First-principles data

Q: What does r2SCAN + spin-orbit coupling give for electrons in CdAl4O7 (C2/c)?
A: The Seebeck coefficient at 900 K and a carrier concentration of 1e+18 cm⁻³ is -526 uV/K, the Seebeck coefficient at 900 K and a carrier concentration of 1e+19 cm⁻³ is -330 uV/K and the Seebeck coefficient at 900 K and a carrier concentration of 1e+20 cm⁻³ is -150 uV/K.

Task: estimate the r²SCAN result for BeO (beryllium oxide) (I4/m).
Answer: hull distance 104 meV/atom, E_coh per atom 6.19 eV per atom and mass density 2.61 g/cm³
Measurements on BeO (P63mc) find a cohesive energy of 1183.1 kJ/mol, or 6.131 eV per atom (298 K, standard enthalpy of atomisation). Measurements on BeO (alpha, hexagonal, P63mc) find a density of 3 g/cm³.

Q: What does r²SCAN give for NiAlGe (P4/nmm)?
A: The ε2^inter(0.5 eV) is 18, the ε2^inter(0.75 eV) is 20, the ε2^inter(1 eV) is 18, the ε2^inter(1.25 eV) is 14, the ε2^inter(1.5 eV) is 11 and the ε2^inter(2 eV) is 15.

Q: What does r²SCAN give for CrMn2FeN (P4/mmm)?
A: The magnetisation μ0M is 1.24 T and the spin polarisation at the Fermi level is -36 %.

Q: What does r²SCAN give for an isolated Cu solute atom in H-phase Ti2AlN (remark: it replaces Al)?
A: The dissolution enthalpy under solute-saturated conditions is 0.51 eV and the volume change of the host lattice is -1.1 Å³ per solute atom.

Task: estimate the r²SCAN result for Pt4GaSn (P4/mmm).
Answer: Vzz at the Ga nucleus -3.36 ×10²¹ V/m², asymmetry parameter of the electric field gradient at Ga 0.00, Ga quadrupolar coupling magnitude 13.9 MHz, highest pure quadrupole resonance frequency of gallium 6.95 MHz, Vzz at the Sn nucleus -10.5 ×10²¹ V/m² and asymmetry parameter of the electric field gradient at Sn 0.00

Task: estimate the r²SCAN result for Zr2MoGe2 (P4/mbm).
Answer: formation energy -0.74 eV per atom

Task: estimate the r2SCAN+rVV10 result for Sn0.15Se0.85 glass (remark: a learned potential made the glass).
Answer: ε∞ 7.29 and relative permittivity εr (static) 9.76

Task: estimate the r²SCAN result for Sr2Pd3In6 (P-62m).
Answer: color coordinate L* 87, a* -6, b* (CIELAB color) 12 and CIELAB chroma 13

Task: estimate the HSE result for a Fe_Ga-C_Ga pair in hexagonal gallium nitride.
Answer: total magnetization for charge state q = +2 4 μB, total magnetization for charge state q = +1 5 μB and total magnetization for charge state q = 0 4 μB

Task: estimate the HSE result for a (010)-oriented surface of YAlO3 (yttrium orthoaluminate) (Cmcm) (outermost layer 2 Al, subsurface 2 O, from the bulk band edges).
Answer: surface IP 7.56 eV

Q: What does a fit to the RPA's screening (on r2SCAN's bands) give for HgGe4Te5 (P3m1)?
A: The range-separation parameter μ is 1.18 Å⁻¹.

Q: What does r²SCAN give for BaSrZn2O2Se2 (P3m1)?
A: The square root of the c-axis mean-square displacement (MSD) of O at 298 K is 0.098 Å, the rms vibrational amplitude of oxygen in a direction perpendicular to c at 298 K is 0.106 Å, the square root of the c-axis mean-square displacement (MSD) of Se at 298 K is 0.100 Å and the rms vibrational amplitude of selenium in a direction perpendicular to c at 298 K is 0.094 Å.

Task: estimate the r²SCAN result for Sc3Ni2Al (P4/mmm).
Answer: mean density of states in a window of roughly ±0.2 eV centred on EF 0.618 states/eV per atom

Task: estimate the r2SCAN+rVV10 result for La3GeTe2 (C2/c).
Answer: nearest-neighbour La–Ge distance 3.07 Å and nearest-neighbour La–Te distance 3.21 Å

Q: What does r²SCAN give for Ti12Hf3In (Imm2)?
A: The calculated band-gap energy is 0.00 eV.

Q: What does r²SCAN give for Y2Sc2O (P4/mmm)?
A: The formation energy is -1.21 eV per atom.

Task: estimate the r²SCAN result for a BaAs2O6(021) slab (C2/c) (outermost layer 3 O, subsurface O).
Answer: E_surf 0.49 J/m2

Q: What does r²SCAN give for Ba2CoZn4 (I4/mmm)?
A: The average partial charge on barium by Bader partitioning is 1.21 e, the average partial charge on cobalt by Bader partitioning is -0.60 e and the average partial charge on zinc by Bader partitioning is -0.46 e.

Q: What does r2SCAN+rVV10 give for InGaCl4 (Pnma)?
A: The m*_DOS (electrons) is 1.9 m_e, the effective DOS Nc (T = 300 K) is 6.4e+19 cm^-3, the CB1–CB2 separation is 0.00 eV, the mh* is 2.4 m_e, the DOS effective mass m*_DOS (holes) is 4.6 m_e and the 300 K effective density of valence-band states NV is 2.5e+20 cm^-3.

Q: What does r2SCAN+U give for Ca2MnSbO6 (P-1)?
A: The hull distance is 1 meV/atom, the mass density is 5.00 g/cm³ and the formation energy per atom including spin-orbit coupling is -2.538 eV per atom.

Q: What does r2SCAN+U give for 2H delafossite silver cobalt oxide?
A: The averaged LO-phonon energy ELO is 51 meV.

Task: estimate the TM result for FeMo (P4/nmm) (remark: not the ground state).
Answer: magnetic moment per atom 1.13 μ_B/atom

Task: estimate the r²SCAN result for Cs2RbRuO4 (C2).
Answer: hull distance 39 meV/atom, E_coh per atom 3.88 eV per atom and mass density 4.67 g/cm³

Task: estimate the MACE-MPA-0 (machine-learned potential) result for Lu3PdNi2 (P4/mmm) (constrained to the Sc3PdNi2 lattice).
Answer: G_VRH 47.03 GPa, isotropic Young's modulus in the Voigt–Reuss–Hill (VRH) scheme 128.0 GPa, C11 212.5 GPa, C12 120.7 GPa, C13 125.8 GPa and C33 211.5 GPa

Task: estimate the r²SCAN result for Cu2MgGeTe4 (I-4).
Answer: cell volume per atom 28.4 Å^3/atom

Q: What does r2SCAN shifted to the HSE06 gap give for NaYGeO4 (Pnma)?
A: The static index of refraction (electronic only) is 1.72, the electronic dielectric constant is 2.96, the n(589 nm) is 1.74, the optical birefringence (λ → ∞) is 0.028, the Δn at 589 nm is 0.029 and the Abbe coefficient is 50.

Task: estimate the r2SCAN shifted to the HSE06 gap result for K2PbCdO4 (P2/m).
Answer: static index of refraction (electronic only) 2.00, electronic dielectric constant 4.00, n(589 nm) 2.09, optical birefringence (λ → ∞) 0.144, Δn at 589 nm 0.165 and energy at which direct absorption first reaches 1 per micrometre 3.01 eV

Q: What does HSE give for K2Mg5B4N8 (C2/c)?
A: The calculated smallest valence-to-conduction band separation at the same k-point is 3.78 eV.

Q: What does r²SCAN give for TiRuSi (Pnma)?
A: The 3d orbital population per Ti atom (occupied states) is 2.8, the normalized first moment of the occupied Ti 3d projected density of states about EF is -2.01 eV, the 4d orbital population per Ru atom (occupied states) is 7.5, the normalized first moment of the occupied Ru 4d projected density of states about EF is -2.88 eV, the 3p orbital population per Si atom (occupied states) is 2.9 and the normalized first moment of the occupied Si 3p projected density of states about EF is -3.72 eV.

Task: estimate the r2SCAN+rVV10 result for La2Y2CSb2 (I4/mmm).
Answer: plasma energy ħω_p 2.75 eV, RMS Fermi velocity 3.09 ×10⁵ m/s, bulk resistivity × electron mean free path 22.3 ×10⁻¹⁶ Ω m², plasma frequency along the direction where it is lowest 2.47 eV, largest principal value of ωp 2.88 eV and ρλ product along the best axis 20.5 ×10⁻¹⁶ Ω m²

Q: What does r²SCAN give for La3Mg2In (Cmmm)?
A: The elastic tensor component C44 is 35.7 GPa, the elastic tensor component C55 is 38.7 GPa and the elastic tensor component C66 is 8.3 GPa.